Calculated properties

We ran PET-OMat-S (machine-learned potential) on Heusler TiCo2Sn (space group Fm-3m) and found that its unit cell volume is 225.2 Å³, its number of atoms in the cell is 16 and its volume per atom is 14.08 Å³. We ran GGA-PBEsol on LiCo2Si (space group Fm-3m) and found that its conventional cell volume (Z = 4) is 157.6 Å³ and its volume per atom is 9.848 Å³. We ran HSE on Mo3WSe12 (space group R-3) and found that its volume of the unit cell (hexagonal axes) is 1026 Å³ and its number of atoms in the cell is 48. When EuLiO2 (space group R-3m) is calculated with GGA-PBE, the unit-cell volume (hexagonal axes, 12 atoms) is 195.3 Å³.